Simulation summary

TaReB [No. 46] by DFT-r2SCAN -> lowest zone-center optical phonon frequency -135 cm^-1, highest Γ-point phonon frequency without LO–TO splitting 588 cm^-1